We ran phonons at Γ and the response to a field (r2SCAN+rVV10) on Bi2TeS2 (R3m) (temperature: 900, bands: hse06, carriers: holes, doping: 19) and found that its static dielectric constant used in AMSET is 62.3 and its effective polar phonon energy is 26 meV.

When Ce2Pt2In (P4/mbm, tetragonal) is calculated with r2SCAN meta-GGA, the volume per atom is 24 Å³ per atom.

When O on F's site in Mg2(BO3)F (Pnma) is calculated with HSE06 hybrid DFT (remark: further charges may be stable), the (0/-) defect level above the top of the valence band is 1.13 eV and the (0/-) defect level below the bottom of the conduction band is 5.41 eV.

When Ba2Ag3Au4In (P-4m2) is calculated with r2SCAN meta-GGA, the real part of the dielectric constant at a wavelength of 633 nm is -11 and the imaginary part of the relative permittivity at 633 nm is 18.

When TaNi5 (Cmmm, orthorhombic) is calculated with HISS, the minimum optical phonon frequency ω_min at the Γ point (imaginary modes negative) is 141.9 cm^-1.

When Na2SrMnP2O8 (P-3m1, trigonal) is calculated with HSE06 hybrid DFT, the theoretical density is 3.672 g/cc, the avg. NN distance rNN is 1.753 Å, the lattice constant a is 5.363 Å, the lattice parameter c is 6.870 Å and the mean distance d_avg of the 6 nearest atoms from the Sr site is 2.649 Å.

When BaAu3Sb (Cmcm, orthorhombic) is calculated with r2SCAN+rVV10, the free-carrier plasma frequency is 2.27 eV, the Fermi-surface rms average of vF is 4.12 ×10⁵ m/s, the ρλ is 42.4 ×10⁻¹⁶ Ω m², the ħω_p,min is 2.18 eV, the largest intraband plasma frequency is 2.37 eV and the ρλ product along the best axis is 40.1 ×10⁻¹⁶ Ω m².

When La2NiIr (Amm2) is calculated with r2SCAN meta-GGA, the real part of the dielectric constant at a wavelength of 633 nm is 1.0 and the imaginary part of the relative permittivity at 633 nm is 27.

We ran GFN1-xTB (tight binding) on a two-dimensional structure of WS2 (biaxially strained in plane by -0.5%) and found that its minimum optical phonon frequency ω_min at the Γ point (imaginary modes negative) is 310.1 cm^-1.

We ran HSE06 hybrid DFT on L21 Fe2VSn and found that its local spin moment on Fe is 2.77 μ_B and its local spin moment on V is 0.00 μ_B.

We ran r2SCAN+rVV10 on Ba2ZnTeS5 (Cmc2_1, orthorhombic) and found that its energy above the ground-state hull is 54 meV per atom, its cohesive energy (E_coh) is 3.99 eV/atom, its theoretical density is 4.54 g/cc and its ΔHf (incl. SOC) is -1.315 eV/atom.

We ran r2SCAN+rVV10 on NaBi4S7 (P-3m1) and found that its bulk modulus is 36 GPa.

When Ru incorporated on the Ir sublattice in MgIrCuAl (F-43m, cubic) (sublattice concentration 1/8) is calculated with DFT (PBEsol), the substitution energy E_sub is 0.7 eV.

When C6H8CuN10O2 (P2_1/c, monoclinic) is calculated with r2SCAN+rVV10, the dNN(N–H) is 1.03 Å, the dNN(C–H) is 1.09 Å, the dNN(C–O) is 1.25 Å, the first-neighbor distance r(N–N) is 1.30 Å, the dNN(C–N) is 1.33 Å and the dNN(Cu–N) is 1.94 Å.

We ran SevenNet-0 (machine-learned potential) on RhCoRu2Ni2 (Cm, monoclinic) and found that its enthalpy of formation is 0.1 eV/atom.

When C5H7ClN2O3S (P2_1/c, monoclinic) is calculated with r2SCAN+rVV10, the dNN(H–N) is 1.02 Å, the dNN(C–H) is 1.08 Å, the dNN(C–N) is 1.33 Å, the first-neighbor distance r(C–C) is 1.39 Å, the dNN(O–S) is 1.45 Å and the dNN(C–Cl) is 1.72 Å.

When Na2Pb(SeO4)2 (R-3m) is calculated with r2SCAN meta-GGA, the electron effective mass for density of states calculations is 0.70 m_e, the effective density of states in the conduction band at 300 K is 1.5e+19 per cm³, the CB1–CB2 separation is 0.52 eV, the hole effective mass is 2.3 m_e, the mdh* is 9.1 m_e and the valence-band effective DOS at 300 K is 6.9e+20 per cm³.

When Ca3Zn3Si (C2/m) is calculated with r2SCAN meta-GGA, the 3d-projected local density of states at the Fermi level per eV per calcium atom is 0.57, the 3d-projected local density of states at the Fermi level per eV per zinc atom is 0.009 and the 3p-projected local density of states at the Fermi level per eV per silicon atom is 0.40.

We ran r2SCAN+rVV10 on C16H8F2N2O2 (P2_1/c, monoclinic) and found that its electron effective mass for density of states calculations is 9.9 m_e, its effective density of states in the conduction band at 300 K is 7.8e+20 per cm³, its CB1–CB2 separation is 0.00 eV, its hole effective mass is 4.7 m_e, its mdh* is 6.9 m_e and its valence-band effective DOS at 300 K is 4.5e+20 per cm³.

We ran r2SCAN+U on CrSi4O10 (P-1, triclinic) and found that its μ0M is 0.10 T.

We ran r2SCAN meta-GGA on Sc3Ru2In3 (P-62m, hexagonal) and found that its enthalpy of formation is -0.5 eV/atom.

We ran HSE06 hybrid DFT on the O self-interstitial in MgZn3O4 (Cm, monoclinic) (remark: further charges may be stable) and found that its (0/2-) defect level above the top of the valence band is 2.85 eV and its (0/2-) defect level below the bottom of the conduction band is 0.23 eV.

When the (311) surface of Co2MnSn (Fm-3m) is calculated with r2SCAN meta-GGA, the vacuum work function is 4.2 eV.

When RbMgP (P4/nmm) is calculated with PET-MAD-S 1.6 (machine-learned potential), the minimum optical phonon frequency ω_min at the Γ point (imaginary modes negative) is 73.26 cm^-1.

When Mg2ZrAl (P4/mmm, tetragonal) is calculated with r2SCAN meta-GGA, the optical absorption per unit volume of a small spherical particle in water between 400 and 700 nm is 17 μm²/μm³ and the optical absorption per unit volume of a small spherical particle in water between 700 and 1350 nm is 5.5 μm²/μm³.

When Fm-3m Pt(110) on R3m BaTiO3(11-20) is calculated with r2SCAN+rVV10, the d_min (film–substrate) is 1.99 Å and the potential step due to the interface dipole is 1.04 eV.

When La8Co3Ir (Cm) is calculated with r2SCAN meta-GGA, the resistivity–mean free path product along the worst axis is 49.7 ×10⁻¹⁶ Ω m².

When BaSrMgS3 (Pnma, orthorhombic) is calculated with r2SCAN+rVV10 (remark: without LO-TO splitting), the maximum zone-center phonon frequency (no LO-TO splitting) is 395 cm^-1.

We ran r2SCAN meta-GGA on a (011) slab of Sc4AlN3 (Pmmn, orthorhombic) and found that its vacuum work function is 3.2 eV.

We ran DFT (PBEsol) on MnFe7 (Cmmm, orthorhombic) and found that its DOS near EF (about ±0.2 eV) is 1.015 states/eV per atom, its spin polarization near EF is 45.97 % and its maximum spin magnetic moment on a single atom is 2.189 μ_B.

When BaPdGe2 (Pmmn, orthorhombic) is calculated with r2SCAN meta-GGA, the optical absorption per unit volume of a small spherical particle in water between 400 and 700 nm is 15 μm²/μm³ and the optical absorption per unit volume of a small spherical particle in water between 700 and 1350 nm is 7.3 μm²/μm³.

In the lab, KCN (Fm-3m) shows a formation enthalpy of -113 kJ/mol (298 K). We ran HSE06 hybrid DFT on KCN (Pmmn, orthorhombic) and found that its enthalpy of formation is -0.3 eV/atom.